Simulation summary

When AlPO₄ in I-4 is calculated with r²SCAN (remark: signs depend on the cell's orientation), the SHG tensor component d14 is 0.39 pm/V and the SHG tensor component d31 is 0.14 pm/V. We ran r2SCAN+rVV10 on MgIrCl6 in C2 and found that its slope of ln(magnetic moment) vs. ln(volume) is 0.03 and its bulk modulus −V(∂P/∂V) is 20.7 GPa. We ran r²SCAN on Rh₂AuTe₄ in C2/m and found that its plasma frequency ωp is 3.03 eV, its rms band velocity at the Fermi level is 4.84 ×10⁵ m/s, its ρλ is 30.5 ×10⁻¹⁶ Ω m², its ωp,min is 2.11 eV, its largest principal value of ωp is 3.54 eV and its best-axis ρλ is 24.4 ×10⁻¹⁶ Ω m². When RhAlO₂ in P6₃/mmc is calculated with r²SCAN, the width of the hyperbolic frequency range is 2.10 eV and the interband ε2 averaged over 800–2500 nm is 7.2. We ran HSE on V₂CaO₄ in Cmcm (remark: not the ground state; doubtful) and found that its enthalpy of formation is -2.55 eV atom⁻¹. We ran r2SCAN+rVV10 on Ba₂OTe(101) in P4/nmm (terminated by Te over Ba) and found that its ESS − EV (filled surface states) is 0.85 eV and its mean in-plane tensile surface stress is 0.5 N/m. When Ca₂Sr₂SbAsO(210) in I4mm (terminated by Ca2Sr2SbAsO over Ca2Sr2SbAsO, from the bulk band edges) is calculated with HSE, the surface electron affinity χ is 2.03 eV. We ran WC on Hg2Zn6SeS7 in Cm (close pair) and found that its calculated largest spacing between adjacent energy levels near the Fermi level is 0.859 eV and its calculated energy separation between the highest filled and lowest empty states is 0.859 eV. We ran TASK on C₆H₁₆Al₂Cl₄N₂ in P-1 (at a pressure of 0.5 GPa) and found that its CBM effective mass is 0.93 m_e. When Ti₃HfO₈ in C222 is calculated with HSE06+BSE, the electron–hole binding energy of the lowest direct excitonic state is 0.502 eV and the BSE refractive index at 589 nm is 2.427. We ran r²SCAN on FeB-type LaSi (remark: without LO-TO splitting) and found that its highest-frequency Γ mode without LO–TO splitting is 300 cm⁻¹. We ran HSE on TiVNb2N2 in Imm2 and found that its enthalpy of formation is -1.00 eV atom⁻¹.